Simulation summary

| Compound | Space group | System | Theory | Remark | Result |
|---|---|---|---|---|---|
| Cd2Sn2SbAs3 | C2 | - | derived from HSE06, and from the study of doping limits (r2SCAN+rVV10, against HSE06's band edges) | - | separation of the n-type and p-type Fermi-level pinning energies 0.92 eV |
| Lu1.5Y0.5O3 | Ia-3 | random solid solution | r2SCAN meta-GGA | - | atomic volume 14 A^3/atom |
| MnTiGe | P-62m | double counting: fixed, bands: r2scan, kelvin: 600 | r2SCAN+DMFT at 600 K with a fixed double counting, paramagnetic | - | charge gap of the paramagnetic DMFT solution 0.0 eV; DMFT long-time local moment along one axis in the paramagnetic state, maximum over sites 1.33 μ_B; largest instantaneous local magnetic moment along one axis from DMFT 2.37 μ_B |
| TaSc2C2 | C2/c | under biaxial strain of -1% in the (001) plane | r2SCAN meta-GGA | - | atomic volume 14 A^3/atom |
| La2Pt6As | C2/m | - | r2SCAN meta-GGA | - | ρλ product along the least favorable axis 28.6 ×10⁻¹⁶ Ω m² |
| Cd4PbS3Se2 | R3m | - | r2SCAN meta-GGA | - | electron effective mass m* 0.21 mₑ |
| Ni2ZnO4 | I41/a | - | r2SCAN+U | - | μ_0M_s 0.34 T |
| MoTl2OF5 | I4mm | - | r2SCAN+U+rVV10 shifted to the HSE06 gap | - | ordinary index no at 589 nm (E ⊥ c) 1.85; refractive index at 589 nm for light polarized along c 2.00 |
| AuTi10Sb5 | I422 | - | r2SCAN meta-GGA | - | mean atoms-in-molecules (AIM) basin volume for Ti 12.7 Å3; mean atoms-in-molecules (AIM) basin volume for Au 25.7 Å3; mean atoms-in-molecules (AIM) basin volume for Sb 28.0 Å3 |
| GaIn7Se7S | Pm | neutral In vacancy defect (Vac_In) (site 5 of 7), 32-atom host supercell, chemical potentials taken from the elemental phases | PBEsol+D3(BJ) | doubtful: it includes the strain energy of another functional's geometry | E_form 2.7 eV |
| MgGeN2 | I-42d | - | r2SCAN meta-GGA | - | electron DOS effective mass 0.25 mₑ; conduction-band effective DOS at 300 K 3.2e+18 per cm³; energy separation between the two lowest conduction bands 0.70 eV; hole mass 1.2 mₑ; valence-band density-of-states effective mass 1.3 mₑ; valence band effective density of states Nv at 300 K 3.8e+19 per cm³ |
| V2O5H2 | C2/m | - | r2SCAN+U+rVV10 | - | bulk-to-shear modulus ratio 2.43; speed of longitudinal sound waves 6.13 km s⁻¹; transverse wave speed cT 3.16 km s⁻¹; average sound speed v_avg 3.54 km s⁻¹; TD 498 K; minimum lattice contribution to the thermal conductivity 1.5 W/(m K) |